Calculated properties

## CaMg2Sn2Zn2 in R-3m
r2SCAN meta-GGA results
mean Bader basin volume (Ca): 16.2 Å³
mean Bader basin volume (Mg): 6.7 Å³
mean Bader basin volume (Zn): 22.3 Å³
mean Bader basin volume (Sn): 41.6 Å³

## BaIn2Rh3 in P6/mmm
r2SCAN meta-GGA results
mean Bader basin volume (Ba): 25.3 Å³
mean Bader basin volume (Rh): 21.8 Å³
mean Bader basin volume (In): 17.7 Å³

## AlGa9Sc2 in P4/mmm
r2SCAN meta-GGA results
mean Bader basin volume (Sc): 11.4 Å³
mean Bader basin volume (Ga): 18.7 Å³
mean Bader basin volume (Al): 13.4 Å³

## CoNi3Pt in P21/m
r2SCAN meta-GGA results
mean Bader basin volume (Co): 10.6 Å³
mean Bader basin volume (Ni): 10.5 Å³
mean Bader basin volume (Pt): 16.2 Å³

## natisite-type GeLi2O5Ti
r2SCAN meta-GGA results
mean Bader basin volume (Li): 3.2 Å³
mean Bader basin volume (Ti): 7.4 Å³
mean Bader basin volume (Ge): 7.6 Å³
mean Bader basin volume (O): 15.1 Å³

## CaGeLi2Se4 in I-42m
r2SCAN meta-GGA results
mean Bader basin volume (Li): 3.9 Å³
mean Bader basin volume (Ca): 15.3 Å³
mean Bader basin volume (Ge): 14.4 Å³
mean Bader basin volume (Se): 36.7 Å³

## Au2PtSc8 in C2/m
r2SCAN meta-GGA results
mean Bader basin volume (Sc): 14.0 Å³
mean Bader basin volume (Pt): 43.1 Å³
mean Bader basin volume (Au): 40.1 Å³

## Sr12Zn6Al in Im-3
r2SCAN meta-GGA results
mean Bader basin volume (Sr): 27.7 Å³
mean Bader basin volume (Zn): 44.7 Å³
mean Bader basin volume (Al): 77.3 Å³

## zinc diarsenide in I4122
r2SCAN meta-GGA results
mean Bader basin volume (Zn): 15.9 Å³
mean Bader basin volume (As): 24.3 Å³

## Ta2WSeS5 in Cm
r2SCAN+rVV10 results
mean Bader basin volume (Ta): 12.5 Å³
mean Bader basin volume (W): 13.7 Å³
mean Bader basin volume (Se): 24.6 Å³
mean Bader basin volume (S): 22.3 Å³

## 1:2 ordered perovskite barium zinc tantalate
r2SCAN meta-GGA results
mean Bader basin volume (Ba): 21.4 Å³
mean Bader basin volume (Zn): 8.8 Å³
mean Bader basin volume (Ta): 9.0 Å³
mean Bader basin volume (O): 12.8 Å³

## Ta5VW2 in I4/mmm
r2SCAN meta-GGA results
mean Bader basin volume (Ta): 16.9 Å³
mean Bader basin volume (V): 12.7 Å³
mean Bader basin volume (W): 19.4 Å³

## Sr2Ag3Zn4Sn in P-4m2
r2SCAN meta-GGA results
mean Bader basin volume (Sr): 20.0 Å³
mean Bader basin volume (Ag): 25.3 Å³
mean Bader basin volume (Zn): 19.3 Å³
mean Bader basin volume (Sn): 27.9 Å³

## KLiPuSe3 in Cmcm
r2SCAN+rVV10 results
mean Bader basin volume (K): 21.8 Å³
mean Bader basin volume (Li): 3.5 Å³
mean Bader basin volume (Pu): 20.1 Å³
mean Bader basin volume (Se): 38.1 Å³

## AgMgPd4 in C2/m
r2SCAN meta-GGA results
mean Bader basin volume (Mg): 5.5 Å³
mean Bader basin volume (Pd): 17.8 Å³
mean Bader basin volume (Ag): 16.9 Å³

## NiSi2Yb in Cmcm
r2SCAN meta-GGA results
mean Bader basin volume (Yb): 14.9 Å³
mean Bader basin volume (Ni): 14.9 Å³
mean Bader basin volume (Si): 17.1 Å³